{"compound": "La2Cu4Zn3Ga", "space_group": "P-4m2", "method": "r²SCAN", "convex hull distance ΔE_hull [meV per atom]": 53, "cohesive energy E_c [eV per atom]": 3.37, "electronic density of states at the Fermi level N(E_F) [per eV per atom]": 0.59, "unrenormalised electronic heat capacity coefficient [mJ/(mol K²)]": 13.8, "density [g/cm^3]": 7.29}
{"compound": "Sc2CoAg", "space_group": "P4/mmm", "method": "r²SCAN", "convex hull distance ΔE_hull [meV per atom]": 0.0, "cohesive energy E_c [eV per atom]": 4.23, "electronic density of states at the Fermi level N(E_F) [per eV per atom]": 0.57, "unrenormalised electronic heat capacity coefficient [mJ/(mol K²)]": 5.32, "density [g/cm^3]": 6.00}